Formula, Space group, Method, Result
BaMgTe2, "R-3m, rhombohedral", PBE, volume of the conventional unit cell (hexagonal axes) 415.8 Å³; number of atoms in the cell 12; volume per atom 34.65 Å³
Sb4Te3SeBr4, "P3m1, trigonal", HSE06+D3, volume of the conventional unit cell 392.0 Å³; number of formula units Z 1; volume per atom 32.66 Å³
Sr2ZrTiO6, "P4mm, tetragonal", PBEsol, cell volume V 131.0 Å³; number of formula units Z 1
GeTeSe, "P-3m1, trigonal", rev-vdW-DF2, unit-cell volume (Z = 4) 298.3 Å³
CdHgSe2, "Cm, monoclinic", GAM, unit cell volume 515.5 Å³; number of formula units Z 4
CsKPb2O3, "C2, monoclinic", HSE06, volume of the conventional unit cell 707.5 Å³; number of formula units Z 4; volume per atom 25.27 Å³
HfZr2N3, "P-3m1, trigonal", TPSS, unit cell volume (Z = 1) 71.62 Å³
TaW2ReOs4B2, P4/mbm, PBE, unit cell volume 270.6 Å³; number of atoms in the cell 20
Ba8Sr7Bi8In8VO48, "P1, triclinic", PBEsol, conventional cell volume 1188 Å³; number of formula units Z 1
InUCl5, C2/c, r2SCAN+U, unit cell volume 1003 Å³; number of atoms in the cell 28
BiIn2GaSe6, R3, SevenNet-0 (machine-learned potential), "volume of the unit cell (hexagonal axes, Z = 3) 807.8 Å³"
LiCu2Mn6Te9, Pmmn, r2SCAN, unit-cell volume 1048 Å³; number of formula units Z 2